First-principles data

Ru3Ga2Ge [Cmmm, orthorhombic]
functional: r²SCAN
stiffness matrix element C44: 89.0 GPa
stiffness matrix element C55: 90.8 GPa
stiffness matrix element C66: 98.0 GPa

BaMgZnV2O8 [Iba2, orthorhombic]
functional: r²SCAN
stiffness matrix element C11: 147 GPa
stiffness matrix element C12: 64.3 GPa
stiffness matrix element C13: 64.0 GPa
stiffness matrix element C22: 147 GPa
stiffness matrix element C23: 80.7 GPa
stiffness matrix element C33: 148 GPa

Sr2BiInS5 [Cmc21]
functional: r²SCAN+rVV10 and r²SCAN
stiffness matrix element C11: 105 GPa
stiffness matrix element C12: 28.5 GPa
stiffness matrix element C13: 38.9 GPa
stiffness matrix element C22: 68.6 GPa
stiffness matrix element C23: 37.7 GPa
stiffness matrix element C33: 69.8 GPa

Hf2ZrNi2Pd2Sb4 [Pm, monoclinic]
functional: r²SCAN
stiffness matrix element C11: 145 GPa
stiffness matrix element C12: 88.0 GPa
stiffness matrix element C13: 79.2 GPa
stiffness matrix element C22: 155 GPa
stiffness matrix element C23: 102 GPa
stiffness matrix element C33: 210 GPa

Y2PdSn4 [Amm2, orthorhombic]
functional: r²SCAN
stiffness matrix element C11: 126 GPa
stiffness matrix element C12: 39.2 GPa
stiffness matrix element C13: 61.4 GPa
stiffness matrix element C22: 111 GPa
stiffness matrix element C23: 56.6 GPa
stiffness matrix element C33: 94.9 GPa

cubic KMgCl3
functional: r²SCAN
stiffness matrix element C11: 66.8 GPa
stiffness matrix element C12: 20.5 GPa
stiffness matrix element C44: 20.2 GPa

Ta4Mo3Pt [Pmmm, orthorhombic]
functional: r²SCAN
stiffness matrix element C11: 401 GPa
stiffness matrix element C12: 169 GPa
stiffness matrix element C13: 170 GPa
stiffness matrix element C22: 371 GPa
stiffness matrix element C23: 199 GPa
stiffness matrix element C33: 372 GPa

V3GaC [Cmcm]
functional: r²SCAN
stiffness matrix element C11: 296 GPa
stiffness matrix element C12: 152 GPa
stiffness matrix element C13: 165 GPa
stiffness matrix element C22: 249 GPa
stiffness matrix element C23: 117 GPa
stiffness matrix element C33: 373 GPa

Ca4ZnO5 [I4, tetragonal]
functional: r²SCAN
stiffness matrix element C11: 217 GPa
stiffness matrix element C12: 92.0 GPa
stiffness matrix element C13: 62.8 GPa
stiffness matrix element C33: 188 GPa
stiffness matrix element C44: 73.5 GPa
stiffness matrix element C66: 69.1 GPa

cubic KClO4
functional: r²SCAN
stiffness matrix element C11: 27.5 GPa
stiffness matrix element C12: 13.3 GPa
stiffness matrix element C44: 10.6 GPa

Y4Co4In [C2/m, monoclinic]
functional: r²SCAN
stiffness matrix element C44: 36.3 GPa
stiffness matrix element C55: 32.5 GPa
stiffness matrix element C66: 42.7 GPa
stiffness matrix element C15: 7.1 GPa
stiffness matrix element C25: 4.4 GPa
stiffness matrix element C35: -3.5 GPa

ScSeS [P-1]
functional: r²SCAN
stiffness matrix element C45: -3.9 GPa
stiffness matrix element C46: 3.7 GPa
stiffness matrix element C56: -2.7 GPa

ZnNiGaO4 [C2/c, monoclinic]
functional: r²SCAN+U
stiffness matrix element C11: 264 GPa
stiffness matrix element C12: 169 GPa
stiffness matrix element C13: 150 GPa
stiffness matrix element C22: 262 GPa
stiffness matrix element C23: 153 GPa
stiffness matrix element C33: 253 GPa

ordered Cd0.5Zn0.5S [Cm, monoclinic]
functional: r²SCAN
stiffness matrix element C46: 8.1 GPa

LaTiPd6 [P4/mmm, tetragonal]
functional: r²SCAN
stiffness matrix element C11: 215 GPa
stiffness matrix element C12: 114 GPa
stiffness matrix element C13: 112 GPa
stiffness matrix element C33: 214 GPa
stiffness matrix element C44: 62.9 GPa
stiffness matrix element C66: 72.1 GPa

Y3Zn2Si4 [C2/m, monoclinic]
functional: r²SCAN
stiffness matrix element C44: 77.4 GPa
stiffness matrix element C55: 67.4 GPa
stiffness matrix element C66: 74.8 GPa
stiffness matrix element C15: -22.2 GPa
stiffness matrix element C25: -11.6 GPa
stiffness matrix element C35: -20.1 GPa

CaAu2SnSe4 [I222]
functional: r²SCAN+rVV10
remark: elastically unstable
stiffness matrix element C44: 0.5 GPa
stiffness matrix element C55: 17.9 GPa
stiffness matrix element C66: -4.0 GPa

Co2Ni3Cu [P4/mmm, tetragonal]
functional: r²SCAN
stiffness matrix element C11: 401 GPa
stiffness matrix element C12: 74.8 GPa
stiffness matrix element C13: 163 GPa
stiffness matrix element C33: 299 GPa
stiffness matrix element C44: 136 GPa
stiffness matrix element C66: 25.9 GPa

V3Fe2Pt3 [Immm, orthorhombic]
functional: r²SCAN
stiffness matrix element C44: 134 GPa
stiffness matrix element C55: 123 GPa
stiffness matrix element C66: 125 GPa

La3(BO3)S3 [P-1]
functional: r²SCAN
stiffness matrix element C45: 3.0 GPa
stiffness matrix element C46: 1.2 GPa
stiffness matrix element C56: -2.9 GPa

BaPtAl6 [P4/mmm, tetragonal]
functional: r²SCAN
stiffness matrix element C11: 156 GPa
stiffness matrix element C12: 29.0 GPa
stiffness matrix element C13: 49.3 GPa
stiffness matrix element C33: 147 GPa
stiffness matrix element C44: 50.3 GPa
stiffness matrix element C66: 40.9 GPa

KNa2SbCl6 [R3, rhombohedral]
functional: r²SCAN+rVV10
stiffness matrix element C15: 1.2 GPa

La2Ag4In5 [Immm, orthorhombic]
functional: r²SCAN
stiffness matrix element C11: 109 GPa
stiffness matrix element C12: 47.2 GPa
stiffness matrix element C13: 45.8 GPa
stiffness matrix element C22: 70.9 GPa
stiffness matrix element C23: 45.4 GPa
stiffness matrix element C33: 137 GPa

K3NaRu2O8 [C2/c]
functional: r²SCAN
stiffness matrix element C11: 52.6 GPa
stiffness matrix element C12: 21.6 GPa
stiffness matrix element C13: 13.0 GPa
stiffness matrix element C22: 57.1 GPa
stiffness matrix element C23: 14.9 GPa
stiffness matrix element C33: 69.3 GPa